DFT results

CdPo in F-43m, (100) surface; r2SCAN+rVV10; surface energy per unit area: 0.34 J m⁻²
AlCrS4Zn in Imma; DFT (r2SCAN); bulk-to-shear modulus ratio: 1.91; P-wave velocity VP: 6.68 km s⁻¹; shear wave velocity: 3.71 km s⁻¹; vm: 4.13 km s⁻¹; Debye characteristic temperature: 470 K; κph,min: 1.1 W m⁻¹ K⁻¹
AuScTe2 in P2_1/c; r2SCAN+rVV10; scandium electric field gradient (Vzz): -2.07 ×10²¹ V/m²; EFG asymmetry parameter η at the Sc site: 0.84; absolute value of the nuclear quadrupole coupling constant of scandium: 11.0 MHz; highest-frequency Sc NQR line: 2.19 MHz
trigonal SrMg2Bi2(0001)/monoclinic Bi2Se3O10(100) interface; r2SCAN+rVV10; separation work: 1.04 J m⁻²; shortest interfacial contact distance: 1.87 Å; interfacial dipole: -1.82 eV
Se5TeY6 in C2/m; r2SCAN+rVV10 (remark: metallic, and in good metals electrons carry most of the heat); bulk-to-shear modulus ratio: 2.31; P-wave velocity VP: 4.62 km s⁻¹; shear wave velocity: 2.42 km s⁻¹; vm: 2.71 km s⁻¹; Debye characteristic temperature: 277 K; κph,min: 0.62 W m⁻¹ K⁻¹
PbSb2O6-type calcium metaantimonate in P-31m, Sb vacancy; r2SCAN with HSE06 band edges; zero-phonon line (ZPL) for hole capture at q = -1: 2.63 eV; lattice relaxation energy for hole capture by the -1 charge state: 0.94 eV; mean phonon energy Eph for capture of a hole by the -1 charge state: 49 meV; classical NMP hole-capture barrier (initial charge state -1): 0.76 eV; free-to-bound emission peak (radiative hole capture, initial q = -1): 1.69 eV; emission bandwidth at 300 K for hole capture by a center of charge -1: 0.59 eV
CsCl-type RhYb; DFT (r2SCAN); √⟨u²⟩ per Cartesian component for Yb at 298 K: 0.082 Å; √⟨u²⟩ per Cartesian component for Rh at 298 K: 0.087 Å
Au2O16S4Y in C2/m, at a temperature of 300 K; DFT (r2SCAN); κL: 2.1 W m⁻¹ K⁻¹; monoisotopic lattice thermal conductivity: 2.1 W m⁻¹ K⁻¹; κL at 100 nm grain size: 1.8 W m⁻¹ K⁻¹; phonon thermal diffusivity: 1.1 mm²/s; isochoric volumetric heat capacity: 1.94 MJ/(m³ K); heat-capacity-weighted anharmonic linewidth (% of frequency): 2.6
C8H10CdClN5O2S2 in P2_1; r2SCAN+rVV10; me*[100]: 0.93 m_e; electron effective mass along b: 2.0 m_e; out-of-plane (⊥ ab) electron effective mass m*: 13 m_e
NpSe3Tl3 in P2_1/m; hybrid DFT (HSE06); calculated smallest direct band-gap energy Eg,dir: 1.18 eV
PaOBr in C2/m; hybrid DFT (HSE06); magnitude of the largest Pa magnetic moment within atomic spheres: 0.79 Bohr magnetons
Ca2CrN4Zn in Pmn2_1; DFT (r2SCAN) (remark: elastically unstable); ρ: 3.98 g/cm³
C9H18ClN in P2_1; r2SCAN+rVV10 shifted to the HSE06 gap; threshold energy for direct absorption of 1 per micrometer: 6.75 eV; calculated E_onset − Eg: 0.04 eV; threshold energy for direct absorption of 10 per micrometer: 7.04 eV; absorption coefficient at 589 nm from direct transitions: 0.00 per μm; photovoltaic efficiency limit of a 0.5 μm film from direct optical transitions: 0.0 %
HfPt7Si2 in I4/mmm; DFT (r2SCAN); formation energy: -0.95 eV atom⁻¹
AgAuO2 in P2_1/c, H interstitial, μi fixed by the host's decomposition phases; r2SCAN with HSE06 band edges; defect formation energy ΔHD,q (q = +1, EF = EV): 0.06 eV; defect formation energy ΔHD,q (q = 0, EF = EV): 1.79 eV
orthorhombic Au2O3(110)/orthorhombic Sb2S3(101) interface; r2SCAN+rVV10; shortest interfacial contact distance: 1.60 Å; interfacial dipole: 0.0780 eV